DFT results

Y5Rh2Cu (I4/mcm)
functional: r²SCAN
unscreened plasma energy of the conduction electrons: 2.22 eV
smallest principal Drude plasma energy ħω_p: 2.05 eV
lowest bulk plasmon energy: 10.78 eV
plasmonic quality factor −ε1/ε2 at 633 nm: 0.14
percentage of solar radiation absorbed by an opaque slab: 41 %
daylight transmittance of a 10 nm film: 27 %

C15H12BF4N3O (P-1)
functional: HSE06
calculated minimum direct band gap: 2.79 eV
calculated Eg^SOC: 2.74 eV

cotunnite-type lead(II) bromide (Pnma)
functional: BEEF-vdW, with its ensemble's spread
ΔHf: -0.98 eV atom⁻¹
expt.: formation enthalpy -278.7 kJ/mol (orthorhombic, 298 K)

Mn3Al (Fm-3m)
functional: r²SCAN
real part ε1 of the complex permittivity for 633 nm light: 2.1
imaginary part of the dielectric function at 633 nm: 9.4

Hf5VSb2 (I4/mcm)
functional: r²SCAN
atomic volume: 21.0 Å³/atom

In2GaAlP4 (Cm)
functional: PET-OMAD-S (machine-learned potential)
lowest ω_opt(Γ) (< 0 if imaginary): 57.22 cm-1

Sc3Ag2 (I4/mmm)
functional: r²SCAN
volume dependence of the magnetic moment, ∂ln m/∂ln V: -0.45
bulk modulus of elasticity: 77.7 GPa

Rb2In2(Te4O10)(TeO3)2 (P-1), Te on In's site, site 1f at 0.5 0 0.5, in the growth that favours it most
functional: r2SCAN with HSE06 band edges
remark: further charges may be stable
E_form at the VBM (q = +3): -4.22 eV
E_form at the VBM (q = +2): -2.51 eV
E_form at the VBM (q = +1): -1.43 eV

Pt3S4Te2 (C2/m)
functional: mBEEF
remark: doubtful: it includes the strain energy of another functional's geometry
ΔHf: -0.36 eV atom⁻¹

KTlFe2Br8 (P-1)
functional: r2SCAN+U+rVV10
atomic volume: 35.0 Å³/atom

Sc2MoMn3 (C2/m)
functional: r²SCAN
modulus of the molybdenum nuclear quadrupole coupling e²Qq/h: 2.97 MHz
frequency of the uppermost Mo NQR line: 0.832 MHz

Cs2Cu3TiF12 (P2_1/c)
functional: r2SCAN+U
modulus of the titanium nuclear quadrupole coupling e²Qq/h: 4.77 MHz
frequency of the uppermost Ti NQR line: 1.01 MHz

cobalt digermanide (CoGe2) (Fm-3m)
functional: r²SCAN
second-order elastic constant C11: 190 GPa
second-order elastic constant C12: 115 GPa
second-order elastic constant C44: 43.3 GPa

Mg2Zr2Al (I4/mmm)
functional: HSE12
lowest ω_opt(Γ) (< 0 if imaginary): 106.0 cm-1

Zn(IO3)2 (P21)
functional: r²SCAN
ion-clamped dielectric constant: 3.88
ionic permittivity: 4.42
refractive index n: 1.97
birefringence: 0.158
normal-incidence reflectance below the band gap: 0.107
high-frequency polarizability α∞: 15.7 Å³ per formula unit

double perovskite LiLa2RuO6, -2.4% (001) biaxial strain
functional: r²SCAN
distance from La to its farthest first-shell neighbor: 2.760 Å
lattice strain perpendicular to the (001) planes: 1.974 %

ordered Mg0.5Hg0.5S (I-42d)
functional: HSEsol
calculated energy band gap: 2.23 eV

Co2PdS4 (Imma)
functional: r²SCAN
maximum local magnetic moment: 1.83 μB
μ0M: 0.00 T
magnitude of the spin polarisation P at the Fermi energy: 0.00 %
energy change from FM to the most stable non-FM ordering: -38 meV per magnetic atom

Sr2CdO3 (Immm)
functional: r2SCAN+D3(BJ)
lowest ω_opt(Γ) (< 0 if imaginary): 77.16 cm-1
mean high-frequency relative permittivity: 4.125
n∞ (orientational average): 2.031

TiV6Cr2 (C2/m)
functional: r²SCAN
Weiss constant θ: -262 K

Al4LaY (F-43m)
functional: r²SCAN
remark: without LO-TO splitting
maximum zone-center phonon frequency (no LO-TO splitting): 353 cm-1

Sc2MgH2 (I4/mmm)
functional: r²SCAN
density of states at the Fermi level: 0.33 per eV per atom

YTiN2 (P6_3/mmc)
functional: r²SCAN
magnetic moment: 0.00 μB per atom

FrTiI3 (C2/m)
functional: r2SCAN+U+rVV10
convex hull distance ΔE_hull: 0.0 meV/atom
volumetric mass density: 5.32 g cm⁻³
energy of formation including the spin-orbit interaction: -1.327 eV atom⁻¹